DFT results

Q: What does DFT (LDA) give for an ultrathin sheet of orthorhombic Si2Se (No. 63) (3L)?
A: The cleaving energy is 0.22 J/m².

Q: What does rVV10 give for an ultrathin sheet of tetragonal mercury(II) iodide (HgI2) (No. 141) (1-layer slab)?
A: The cleaving energy is 0.34 J/m².

Task: estimate the HSE06+D3 result for an ultrathin sheet of monoclinic indium(III) bromide (InBr3) (No. 12) (1-layer slab).
Answer: cleaving energy 0.13 J/m²

Task: estimate the rev-vdW-DF2 result for an ultrathin sheet of rhombohedral Sb2S2Te (No. 166) (3L).
Answer: cleaving energy 0.34 J/m²

Task: estimate the rVV10 result for a sheet of VTe5 (Cmcm) (2 layers).
Answer: cleaving energy 0.36 J/m²

Q: What does rVV10 give for an ultrathin sheet of rhombohedral Sr2TeBr2 (No. 166) (1-layer slab)?
A: The cleaving energy is 0.21 J/m².

Task: estimate the r²SCAN+D3(BJ)-ATM result for a sheet of Hf4SSe6Te (Cm) (1 layer).
Answer: cleaving energy 0.25 J/m²

Task: estimate the r²SCAN+D3(BJ) result for an ultrathin sheet of orthorhombic WSSe (No. 58) (2L).
Answer: cleaving energy 0.48 J/m²

Q: What does r²SCAN+D3(BJ) give for an ultrathin sheet of monoclinic SnTeS4 (No. 12) (2L)?
A: The cleaving energy is 0.31 J/m².

Q: What does r²SCAN+D3(BJ) give for a sheet of Ta2CrS6 (C2/m) (1 layer)?
A: The cleaving energy is 0.38 J/m².